Task: estimate the r²SCAN result for Hf2RePt [P4/mmm] (remark: doubtful: differences from other cells or methods may come from unequal k-meshes, smearings or other settings).
Answer: elastic tensor component C$_{44}$ 80.88 GPa

Task: estimate the GGA-PBEsol result for Pb3SnSeTe3 [P4/mmm].
Answer: elastic tensor component C$_{44}$ 15.48 GPa, ν$_{VRH}$ 0.246, v$_L$ (polycrystal) 3.275 km/s, transverse sound velocity v$_t$ of the polycrystalline aggregate 1.900 km/s and θ$_D$^el 198.4 K